Cu$_2$CoSn (#225) by MACE-MPA-0 (machine-learned potential) -> conventional cell volume 223.3 Å³, number of formula units Z 4